Within r2SCAN+rVV10, BaHI (P4/nmm) is found to have a constant-volume heat capacity at 50 K of 33.3 J/(mol K), a constant-volume heat capacity at 100 K of 44.7 J/(mol K), a constant-volume heat capacity at 200 K of 51.9 J/(mol K), a constant-volume heat capacity at 298 K of 58.5 J/(mol K), a constant-volume heat capacity at 600 K of 69.0 J/(mol K) and a constant-volume heat capacity at 1000 K of 72.6 J/(mol K).
V7Rh6 (R-3m) was studied in DFT-r2SCAN, where its E_above_hull equals 197 meV atom⁻¹, its cohesion energy equals 5.26 eV atom⁻¹, its DOS at EF equals 0.78 per eV per atom, its unenhanced Sommerfeld coefficient γ equals 23.9 mJ/(mol K²) and its volumetric mass density equals 8.79 g/cm³.
SrPt₄Ag (F4̄3m) was studied in DFT-r2SCAN, where its E_above_hull equals 20 meV atom⁻¹, its cohesion energy equals 5.11 eV atom⁻¹, its DOS at EF equals 0.48 per eV per atom, its unenhanced Sommerfeld coefficient γ equals 6.78 mJ/(mol K²), its volumetric mass density equals 14.6 g/cm³ and its heat of formation with spin-orbit effects included equals -0.516 eV atom⁻¹.
Within DFT-r2SCAN, Ti₂PdPtGa₂ (P6̄m2) is found to have an E_above_hull of 5 meV atom⁻¹, a cohesion energy of 4.92 eV atom⁻¹, a DOS at EF of 0.39 per eV per atom, an unenhanced Sommerfeld coefficient γ of 5.46 mJ/(mol K²), a volumetric mass density of 9.74 g/cm³ and a heat of formation with spin-orbit effects included of -0.783 eV atom⁻¹.
Within PBEsol+DMFT, Cr2PdB2 (Immm) (remark: not the ground state) is found to have a Sommerfeld coefficient of 10.825 mJ/(mol K²).
Mg3Rh3Ga (Cmmm) was studied in DFT-r2SCAN, where its E_above_hull equals 28 meV atom⁻¹, its cohesion energy equals 4.04 eV atom⁻¹, its DOS at EF equals 0.28 per eV per atom, its unenhanced Sommerfeld coefficient γ equals 4.62 mJ/(mol K²) and its volumetric mass density equals 6.60 g/cm³.
Sc₂ZnPd (Fm3̄m) was studied in PBEsol+DMFT, where its Sommerfeld coefficient equals 5.636 mJ/(mol K²).
RhPt5 (P4/mmm) was studied in DFT-r2SCAN, where its E_above_hull equals 3 meV atom⁻¹, its cohesion energy equals 5.65 eV atom⁻¹, its DOS at EF equals 1.47 per eV per atom, its unenhanced Sommerfeld coefficient γ equals 20.76 mJ/(mol K²), its volumetric mass density equals 19.79 g/cm³ and its heat of formation with spin-orbit effects included equals -0.014 eV atom⁻¹.
Within DFT-r2SCAN, Zn₄Ga₂Al (R3̄m) is found to have an E_above_hull of 90 meV atom⁻¹, a cohesion energy of 2.08 eV atom⁻¹, a DOS at EF of 0.29 per eV per atom, an unenhanced Sommerfeld coefficient γ of 4.69 mJ/(mol K²) and a volumetric mass density of 6.39 g/cm³.
Cu₂Ga₂Se₃S (C2) was studied in DFT-r2SCAN, where its mean linear thermal expansivity at 300 K equals 8.925 10⁻⁶/K, its overall Grueneisen parameter (T = 300 K) equals 1.064, its heat capacity at constant pressure (300 K) equals 188.16 J/(mol K) and its standard entropy at 298.15 K equals 275.36 J/(mol K).
Within DFT-r2SCAN, Mg4GaSn2 (I4/mmm) is found to have an E_above_hull of 153 meV atom⁻¹, a cohesion energy of 2.39 eV atom⁻¹, a DOS at EF of 0.25 per eV per atom, an unenhanced Sommerfeld coefficient γ of 4.06 mJ/(mol K²), a volumetric mass density of 4.08 g/cm³ and a heat of formation with spin-orbit effects included of -0.075 eV atom⁻¹.
La3Pt4Zn7 (C2/m) was studied in DFT-r2SCAN, where its E_above_hull equals 23 meV atom⁻¹, its cohesion energy equals 3.98 eV atom⁻¹, its DOS at EF equals 0.51 per eV per atom, its unenhanced Sommerfeld coefficient γ equals 16.8 mJ/(mol K²), its volumetric mass density equals 10.25 g/cm³ and its heat of formation with spin-orbit effects included equals -0.761 eV atom⁻¹.